At the hybrid DFT (HSE06) level, ordered CaCuSb0.25As0.75 (I4mm, No. 107) shows a unit cell volume (24 atoms) of 495.4 Å³. At the WC level, Sr2ScTaO6 (P4/mmm, No. 123) shows a unit cell volume of 131.3 Å³, a number of atoms in the cell of 10 and a volume per atom of 13.13 Å³.